Computed values

Within r2SCAN, Ce$_{5}$Ir$_{4}$ (space group No. 62) is found to have a mean Bader basin volume (Ce) of 20.0 Å³ and a mean Bader basin volume (Ir) of 26.9 Å³.
Within r2SCAN+U and HSE06, MnCrSb2O8 (space group Cmmm) is found to have a strongest infrared line of 503 cm-1, a strongest infrared line's intensity of 3830 km/mol, a total infrared intensity of 9604 km/mol and a highest polar longitudinal frequency of 810 cm-1.
Within LDA, RbKO (space group No. 216) is found to have an electron effective mass of 0.36 electron masses.
C$_{2}$H$_{8}$Co$_{3}$O$_{10}$S$_{2}$ (space group No. 14) was studied in r2SCAN+rVV10, where its formation energy equals -0.99 eV per atom.
Within Boltzmann equation in PET-MAD, on a structure that the potential relaxed and DFT didn't, BaSr$_{3}$Ga$_{3}$Al$_{3}$O$_{12}$Te (space group No. 146) (temperature: 300) is found to have a share of the lattice thermal conductivity that is tunnelling between modes at 300 K by the Boltzmann equation in a learned potential of 51.59 %, a share of the heat-carrying phonons' scattering that is by four-phonon collisions at 300 K by the Boltzmann equation in a learned potential of 13.0 %, a free path beyond which half of the heat is carried at 300 K by the Boltzmann equation in a learned potential of 1.1 nm, a lattice thermal conductivity along a at 300 K by the Boltzmann equation in a learned potential of 0.68 W/(m K), a lattice thermal conductivity along b at 300 K by the Boltzmann equation in a learned potential of 0.68 W/(m K) and a lattice thermal conductivity along c at 300 K by the Boltzmann equation in a learned potential of 1.06 W/(m K).
Within r2SCAN + SOC, ScVO$_{2}$Br$_{2}$ (space group No. 25) is found to have an orbital moments (spins along a, V) of -0.029 μB and an orbital moments (spins along b, V) of -0.026 μB.
Within BLYP, Ta5WRu4 (space group P4/mmm) is found to have a density of states within about 0.2 eV of the Fermi level of 1.036 states/eV per atom.
Cs$_{3}$Rb$_{2}$AuBi$_{2}$ (space group No. 166) was studied in r2SCAN+rVV10, where its energy above hull equals 0.0 meV/atom, its cohesive energy equals 2.17 eV/atom, its density equals 5.63 g/cm³ and its formation energy with spin-orbit coupling equals -0.541 eV/atom.